Simulation summary

* ZnWO₃F₂ [Cmcm, no. 63], vanadium substituting for Zn: HSE06 transition level above valence band (+3/+2) 1.14 eV, transition level below conduction band (+3/+2) 3.90 eV, transition level above valence band (+2/+1) 2.30 eV, transition level below conduction band (+2/+1) 2.74 eV, transition level above valence band (+1/0) 4.09 eV, transition level below conduction band (+1/0) 0.95 eV
* rubidium gallium titanium chloride (Rb₂GaTiCl₆) [C2/m, no. 12]: r2SCAN+U+rVV10 energy of formation -1.84 eV/atom